{"formula": "Rb2LiPdBr6", "sg": "R-3m", "xc": "r2SCAN+rVV10", "unit cell volume (hexagonal axes, 60 atoms) [Å³]": 1721, "volume per atom [Å³]": 28.69}
{"formula": "BaW2O6", "sg": "P-31m", "xc": "SOGGA", "unit cell volume (Z = 1) [Å³]": 136.8}
{"formula": "Sb2GeTe4", "sg": "C2/m", "xc": "PBEsol", "unit cell volume [Å³]": 440.7, "number of formula units Z": 2, "volume per atom [Å³]": 31.48}
{"formula": "LaCo2B2", "sg": "I4/mmm", "xc": "PBEsol", "unit cell volume (Z = 2) [Å³]": 128.0}
{"formula": "MgCu2GeSe4", "sg": "I-42m", "xc": "r²SCAN", "conventional cell volume [Å³]": 361.8, "number of formula units Z": 2, "volume per atom [Å³]": 22.61}
{"formula": "MgLa2Al7", "sg": "P-4m2", "xc": "LDA", "cell volume V [Å³]": 208.9, "number of atoms in the cell": 10}
{"formula": "CrB-type YSi", "sg": "Cmcm", "xc": "PBE", "unit-cell volume [Å³]": 173.4, "number of formula units Z": 4}
{"formula": "Cs2Li2As", "sg": "R-3m", "xc": "r2SCAN+rVV10", "volume of the unit cell (hexagonal axes, Z = 3) [Å³]": 586.4}
{"formula": "KLaTa2O6", "sg": "P4/mmm", "xc": "MACE-MPA-0 (machine-learned potential)", "cell volume V (Z = 1) [Å³]": 132.9}
{"formula": "Pd2Te", "sg": "P63/mmc", "xc": "PBEsol", "volume of the unit cell (6 atoms) [Å³]": 113.5}
{"formula": "full-Heusler Ni2MnSn", "xc": "r2SCAN+rVV10", "unit cell volume [Å³]": 215.5, "number of atoms in the cell": 16}
{"formula": "CoAl4As4Se", "sg": "R3m", "xc": "PBEsol", "conventional cell volume (hexagonal axes, 30 atoms) [Å³]": 654.5}
{"formula": "Hg2ZnCd3Se6", "sg": "P1", "xc": "PBEsol", "cell volume [Å³]": 327.4, "number of formula units Z": 1}
{"formula": "GeTe (germanium telluride)", "sg": "Cmcm", "xc": "HSE06+D3(BJ)", "unit cell volume [Å³]": 231.3, "number of atoms in the cell": 8}
{"formula": "TaPd2", "sg": "Immm", "xc": "PBEsol", "volume of the unit cell [Å³]": 91.63, "number of atoms in the cell": 6, "volume per atom [Å³]": 15.27}
{"formula": "YHf2N3", "sg": "I4/mmm", "xc": "r2SCAN+SOC", "volume of the conventional unit cell [Å³]": 149.3, "number of formula units Z": 2}
{"formula": "Ga2PSb", "sg": "C2/m", "xc": "HSE12s", "cell volume V [Å³]": 160.2, "number of formula units Z": 2}
{"formula": "SnSiGe2", "sg": "Pmm2", "xc": "PBEsol", "unit cell volume [Å³]": 198.5, "number of formula units Z": 2}
{"formula": "ZnAlBTe4", "sg": "I-4", "xc": "r²SCAN", "unit cell volume (Z = 2) [Å³]": 397.5}
{"formula": "PtInAl", "sg": "F-43m", "xc": "PET-OMat-S (machine-learned potential)", "volume of the conventional unit cell (Z = 4) [Å³]": 241.4, "volume per atom [Å³]": 20.12}
{"formula": "FeGa2Al6", "sg": "P-62m", "xc": "HISS", "cell volume (9 atoms) [Å³]": 139.8, "volume per atom [Å³]": 15.53}
{"formula": "W3MoO12", "sg": "I4mm", "xc": "PET-OMAD-S (machine-learned potential)", "unit-cell volume (32 atoms) [Å³]": 445.6}
{"formula": "FrB3O5", "sg": "P2_12_12_1", "xc": "r²SCAN", "unit cell volume (36 atoms) [Å³]": 504.0}
{"formula": "ScPtCu", "sg": "Pmma", "xc": "r²SCAN", "unit cell volume [Å³]": 197.9, "number of formula units Z": 4}